Simulation summary

- rhombohedral Ba3CaRhO6 [R-3c]: r2SCAN energy above hull 0.0 meV/atom, cohesive energy 5.31 eV/atom, density 6.10 g/cm³
- monoclinic Bi4B6O15 [C2/c]: r2SCAN energy above hull 1 meV/atom, cohesive energy 5.67 eV/atom, density 7.35 g/cm³, formation energy with spin-orbit coupling -2.033 eV/atom
- monoclinic Tl3NdSm2S6 [C2/m]: r²SCAN+rVV10 (remark: 4f levels left out) energy above hull 0.0 meV/atom, density 6.38 g/cm³, formation energy with spin-orbit coupling -1.662 eV/atom
- triclinic C14H14B2CuN2O8S4 [P-1]: r²SCAN+rVV10 energy above hull 224 meV/atom, cohesive energy 4.99 eV/atom, density 1.90 g/cm³
- triclinic C16H17NO6 [P-1]: r²SCAN+rVV10 energy above hull 303 meV/atom, cohesive energy 4.85 eV/atom, density 1.45 g/cm³
- monoclinic Tl5GaBr6 [C2/m]: r²SCAN+rVV10 energy above hull 70 meV/atom, cohesive energy 2.82 eV/atom, density 6.24 g/cm³, formation energy with spin-orbit coupling -0.771 eV/atom
- SmDy2ErN4 [P2/m]: r2SCAN (remark: 4f levels left out) energy above hull 17 meV/atom, density 9.78 g/cm³
- triclinic C35H30BrFN4O4 [P1]: r²SCAN+rVV10 energy above hull 239 meV/atom, cohesive energy 5.10 eV/atom, density 1.46 g/cm³